Simulation summary

r2SCAN+rVV10 predicts that RaHfAs2 (radium hafnium arsenide) (space group R-3m, rhombohedral) has a Fermi-level DOS including spin-orbit effects of 0.14 per eV per atom.